compound, symmetry, system, functional, remark, result
orthorhombic In4Se3, #58, small hole polaron, r2SCAN+rVV10, no self-trapped carrier was found, trapping energy 0.00 eV
Cd2SeS, P-4m2, self-trapped electron, r2SCAN+rVV10, no self-trapped carrier was found, trapping energy 0.00 eV
GaS, R-3m, self-trapped hole, r2SCAN+rVV10, no self-trapped carrier was found, trapping energy 0.00 eV
CdP4, P21/c, self-trapped hole, DFT-r2SCAN, no self-trapped carrier was found, trapping energy 0.00 eV
triclinic Hf3ZrO8, #2, small hole polaron, DFT-r2SCAN, -, trapping energy 0.39 eV; trap level above the valence band edge 1.28 eV; distortion energy E_dist 0.89 eV
monoclinic Rb3Ac2BiS6, #12, small electron polaron, r2SCAN+rVV10, no self-trapped carrier was found, trapping energy 0.00 eV
orthorhombic Mg2(BO3)F, #62, small electron polaron, DFT-r2SCAN, the carrier may be free, trapping energy 0.83 eV; level depth from the CBM (E_CBM − E) 3.71 eV; distortion energy E_dist 2.88 eV; hopping energy barrier E_hop 0.83 eV
C14H14BrNO5, P21, self-trapped electron, r2SCAN+rVV10, -, trapping energy 0.59 eV; level depth from the CBM (E_CBM − E) 1.29 eV; distortion energy E_dist 0.70 eV; hopping energy barrier E_hop 0.26 eV
NdMoO4Br, P-1, self-trapped electron, DFT-r2SCAN, -, trapping energy 0.67 eV; level depth from the CBM (E_CBM − E) 1.84 eV; distortion energy E_dist 1.17 eV; hopping energy barrier E_hop 0.47 eV
PtP2S6, C2, self-trapped electron, r2SCAN+rVV10, -, trapping energy 0.04 eV; level depth from the CBM (E_CBM − E) 0.40 eV; distortion energy E_dist 0.36 eV
monoclinic Y4C7, #14, small electron polaron, DFT-r2SCAN, no self-trapped carrier was found, trapping energy 0.00 eV
rhombohedral MgZnSe2, #160, small electron polaron, r2SCAN+rVV10, no self-trapped carrier was found, trapping energy 0.00 eV
brookite (TiO2), -, small electron polaron, DFT-r2SCAN, no self-trapped carrier was found, trapping energy 0.00 eV
trigonal Ca3Cu2Zn2As4, #164, small electron polaron, DFT-r2SCAN, no self-trapped carrier was found, trapping energy 0.00 eV
chalcopyrite ZnGeAs2, I-42d, self-trapped electron, DFT-r2SCAN, no self-trapped carrier was found, trapping energy 0.00 eV
orthorhombic Ag2SiO3, #19, small electron polaron, DFT-r2SCAN, no self-trapped carrier was found, trapping energy 0.00 eV
tetragonal Hf2ZrPt4Sb4, #121, small electron polaron, DFT-r2SCAN, no self-trapped carrier was found, trapping energy 0.00 eV
monoclinic KCu4AsS4, #4, small hole polaron, DFT-r2SCAN, no self-trapped carrier was found, trapping energy 0.00 eV
monoclinic C4H2Cl2N4O2, #15, small hole polaron, r2SCAN+rVV10, -, trapping energy 0.08 eV; trap level above the valence band edge 0.36 eV; distortion energy E_dist 0.28 eV
thortveitite (Sc2Si2O7), #12, small hole polaron, DFT-r2SCAN, -, trapping energy 0.85 eV; trap level above the valence band edge 2.11 eV; distortion energy E_dist 1.26 eV; hopping energy barrier E_hop 0.39 eV
InGaAlSb3, Imm2, self-trapped electron, r2SCAN+rVV10, no self-trapped carrier was found, trapping energy 0.00 eV
triclinic Li2W2O7, #2, small hole polaron, DFT-r2SCAN, -, trapping energy 0.91 eV; trap level above the valence band edge 2.32 eV; distortion energy E_dist 1.41 eV; hopping energy barrier E_hop 0.40 eV
tetragonal BaGe2P2, #105, small hole polaron, DFT-r2SCAN, no self-trapped carrier was found, trapping energy 0.00 eV
BaHfSi3O9, P-6c2, self-trapped hole, DFT-r2SCAN, -, trapping energy 0.79 eV; trap level above the valence band edge 2.19 eV; distortion energy E_dist 1.40 eV; hopping energy barrier E_hop 0.19 eV
Li2SnSe3, Cc, self-trapped electron, r2SCAN+rVV10, no self-trapped carrier was found, trapping energy 0.00 eV
monoclinic AsSe2, #5, small hole polaron, r2SCAN+rVV10, no self-trapped carrier was found, trapping energy 0.00 eV